Simulation summary

tetragonal Ba₃Ta₂O₇ [#139]; r²SCAN; isochoric molar heat capacity at 50 K: 56 J/(mol K); isochoric molar heat capacity at 100 K: 127 J/(mol K); isochoric molar heat capacity at 200 K: 211 J/(mol K); isochoric molar heat capacity at 298 K: 250 J/(mol K); isochoric molar heat capacity at 600 K: 284 J/(mol K); isochoric molar heat capacity at 1000 K: 294 J/(mol K)
monoclinic LaY₂Co₄Ga₂ [#12], [001] axis strained by +2.25%, remaining dimensions unchanged; PBEsol+DMFT; γel: 39.384 mJ/(mol K²)
orthorhombic Pd₃Ag [#44]; r²SCAN; hull distance: 26 meV atom⁻¹; energy of cohesion: 3.81 eV per atom; total DOS at the Fermi energy: 1.05 per eV per atom; γ_band: 9.88 mJ/(mol K²); density: 11.44 g/cc
monoclinic Mg₆IrZn₅ [#10]; r²SCAN; hull distance: 73 meV atom⁻¹; energy of cohesion: 2.23 eV per atom; total DOS at the Fermi energy: 0.28 per eV per atom; γ_band: 8.0 mJ/(mol K²); density: 5.52 g/cc; formation energy with SOC: -0.160 eV per atom
Ca2Pt5Si3 [Ibam]; r²SCAN; hull distance: 17 meV atom⁻¹; energy of cohesion: 5.67 eV per atom; total DOS at the Fermi energy: 0.52 per eV per atom; γ_band: 12.3 mJ/(mol K²); density: 10.63 g/cc; formation energy with SOC: -0.989 eV per atom
Sr3Zn4Al2 [C2/m]; r²SCAN; hull distance: 19 meV atom⁻¹; energy of cohesion: 2.31 eV per atom; total DOS at the Fermi energy: 0.51 per eV per atom; γ_band: 10.89 mJ/(mol K²); density: 4.27 g/cc
monoclinic Ca₃Cu₂Ag₄ [#12]; r²SCAN; hull distance: 67 meV atom⁻¹; energy of cohesion: 3.01 eV per atom; total DOS at the Fermi energy: 0.35 per eV per atom; γ_band: 7.38 mJ/(mol K²); density: 5.78 g/cc
rhombohedral CdGa₄As₄S [#160]; r²SCAN; isochoric molar heat capacity at 50 K: 71 J/(mol K); isochoric molar heat capacity at 100 K: 147 J/(mol K); isochoric molar heat capacity at 200 K: 213 J/(mol K); isochoric molar heat capacity at 298 K: 232 J/(mol K); isochoric molar heat capacity at 600 K: 245 J/(mol K); isochoric molar heat capacity at 1000 K: 248 J/(mol K)